Calculated properties

- ScNbAl4 (space group F-43m): PBEsol+DMFT max. long-lived d moment (PM state) 0.056 μB, largest instantaneous d-shell moment m$_{inst}$ 1.754 μB, quasiparticle mass renormalization 1.082